Computed values

When triclinic C$_{10}$H$_{10}$FNO$_{3}$S [P$\bar{1}$] is calculated with r²SCAN+rVV10, the N-site V$_{zz}$ is -6.62 ×10²¹ V/m², the quadrupole asymmetry parameter for nitrogen is 0.46, the absolute value of the nuclear quadrupole coupling constant of nitrogen is 3.27 MHz, the highest ν$_{NQR}$(N) is 2.83 MHz, the S-site V$_{zz}$ is -20.3 ×10²¹ V/m² and the quadrupole asymmetry parameter for sulfur is 0.36.

When tetragonal CaMgPd$_{6}$ [P4/mmm] is calculated with DFT-r2SCAN, the Ca-site V$_{zz}$ is -0.05 ×10²¹ V/m², the quadrupole asymmetry parameter for calcium is 0.00, the absolute value of the nuclear quadrupole coupling constant of calcium is 0.046 MHz, the highest ν$_{NQR}$(Ca) is 0.010 MHz, the Mg-site V$_{zz}$ is -0.10 ×10²¹ V/m² and the quadrupole asymmetry parameter for magnesium is 0.00.